Computed values

Within r²SCAN, RbAu(IO3)4 (C2, No. 5) (remark: signs depend on the cell's orientation) is found to have an electro-optic tensor element r43 of -7.51 pm/V, an electro-optic tensor element r61 of -6.18 pm/V, an electro-optic tensor element r22 of -5.09 pm/V, an electro-optic tensor element r32 of -4.51 pm/V, an electro-optic tensor element r12 of -2.75 pm/V and an electro-optic tensor element r41 of -1.52 pm/V.